Calculated properties

[r²SCAN] HfTaW2O8 in C2/m: volume of the unit cell (24 atoms) = 280.8 Å³, volume per atom = 11.70 Å³
[r²SCAN+U+rVV10] Mn13(As3O6)4(OH)14 in P-1: volume of the unit cell = 1107 Å³, number of formula units Z = 1
[LAK] B1 CdTe: volume of the unit cell (8 atoms) = 242.7 Å³, volume per atom = 30.33 Å³
[r²SCAN] Dy2Pd2Ga in Immm: volume of the unit cell = 204.1 Å³, number of formula units Z = 2, volume per atom = 20.41 Å³